Simulation summary

A dilute Si solute in ScZrN2 (space group P4/mmm) was studied in DFT-r2SCAN (remark: it replaces Zr), where its solution energy at the solubility limit equals 3.56 eV and its ΔV on adding the solute equals -5.0 Å³ per solute atom.
Sn3Si6C (space group Imm2) (at 4 GPa) was studied in DFT-PBEsol, where its wavenumber of the lowest-lying optical phonon at the Brillouin zone centre (negative if imaginary) equals 45.46 cm⁻¹.
an Y2Au/gallium arsenide (100) stack was studied in r2SCAN with HSE06 band edges (remark: this method failed its lab check), where its n-type Schottky barrier height equals 0.14 eV and its p-type Schottky barrier height equals 1.08 eV.
Within r2SCAN+rVV10, a film of monoclinic tantalum pentoxide (100) on orthorhombic platinum tetrafluoride (100) is found to have a work per unit area to separate the interface into two free surfaces of 1.00 J/m², a shortest distance across the interface of 2.07 angstrom and a dipole-induced potential shift at the interface of -3.15 eV.
Within DFT-r2SCAN, LaAu4Sb (space group F-43m, No. 216) is found to have a ΔE_f of -0.49 eV per atom.
Ga2Al2GeO8 (space group C2/m, No. 12) (at a temperature of 600 K) was studied in DFT-r2SCAN, where its median phonon mean free path for heat conduction equals 23 nm, its median group velocity of heat-carrying phonons equals 4.1 km/s and its median phonon lifetime (heat-carrying modes) equals 4.9 ps.
V_Ba in Ba3Al(BO3)3 (space group R-3, No. 148) (at the allowed chemical potentials that minimize its formation energy) was studied in r2SCAN with HSE06 band edges, where its midgap formation energy equals -0.03 eV.
Within DFT-PBEsol, a (11-20)-oriented surface of LiAuH2 (space group R-3m, No. 166) (11.0-Å-thick slab) is found to have an E_vac − E_VBM of 4.57 eV.
CdPu4O12 (space group C2/m, No. 12) was studied in DFT-r2SCAN, where its energy above the ground-state hull equals 101 meV/atom, its cohesive energy equals 5.41 eV per atom, its mass density equals 7.59 g cm⁻³ and its SOC-corrected formation energy equals -2.657 eV per atom.
cubic Laves phase HfFe2 was studied in DFT-r2SCAN, where its slope of ln(magnetic moment) vs. ln(volume) equals 1.10 and its bulk modulus (K) equals 157 GPa.
Sr2Pd7 (space group R-3m, No. 166) was studied in DFT-r2SCAN, where its elastic constant C11 equals 158 GPa, its elastic constant C12 equals 81.1 GPa, its elastic constant C13 equals 82.2 GPa, its elastic constant C33 equals 174 GPa, its elastic constant C44 equals 43.0 GPa and its elastic constant C14 equals 4.3 GPa.
InNbTeO5(TeO3) (space group Pca21, No. 29) (at a temperature of 600 K) was studied in DFT-r2SCAN, where its median phonon mean free path for heat conduction equals 1.7 nm, its median group velocity of heat-carrying phonons equals 1.8 km/s and its median phonon lifetime (heat-carrying modes) equals 1.1 ps.
119Sn Mössbauer spectroscopy of Al4SnSe7 (space group Pmn21, No. 31) was studied in r2SCAN+rVV10, where its isomer shift (IS) at the Sn site relative to CaSnO3 or SnO2 equals 3.50 mm/s, its Sn quadrupole splitting equals 1.18 mm/s, its V_zz(Sn) equals -13.4 ×10²¹ V/m² and its EFG asymmetry (Sn) equals 0.63.
Within DFT-r2SCAN, La4Co3In16 (space group P4/mmm, No. 123) is found to have a La 5d orbital occupancy per atom of 2.5, a La 5d-band center vs. E_F (occupied states) of -2.28 eV, a La 4f orbital occupancy per atom of 0.1, a La 4f-band center vs. E_F (occupied states) of -1.31 eV, a Co 3d orbital occupancy per atom of 8.0 and a Co 3d-band center vs. E_F (occupied states) of -1.42 eV.
Within DFT-HSE06, TeOBr4 (space group I4/m, No. 87) is found to have a computed electronic band gap of 0.98 eV.
Mn2GaCr3Se8 (space group R-3m, No. 166) was studied in DFT-r2SCAN, where its shear modulus μ equals 29.9 GPa, its Young modulus equals 78.7 GPa, its Poisson's coefficient ν equals 0.32, its mass density equals 5.27 g cm⁻³, its bulk modulus (K) equals 71.9 GPa and its universal anisotropy index A^U equals 0.46.